First-principles data

According to r2SCAN+U ΔSCF, scaled to measurement, BaLuGaO₂Se₂ (space group Pnma) has an estimated energy of Ce³⁺'s lowest 4f-5d absorption of 2.08 eV.
At the r2SCAN+rVV10 with HSE06 band edges level, Sb on Se's site in orthorhombic Sb2Se3 (space group Pnma) (site 4c at 0.11 0.25 0.96) (remark: The perfect crystal gains by a distortion that a defect or a carrier set off in another calculation, so it is probably unstable at 0 K, and these numbers are for the undistorted form) shows a zero phonon line (electron capture at charge 0) of 0.58 eV, a relaxation energy (electron capture at charge 0) of 0.19 eV, a mean phonon energy (electron capture at charge 0) of 16 meV and an emission peak if radiative (electron capture at charge 0) of 0.39 eV.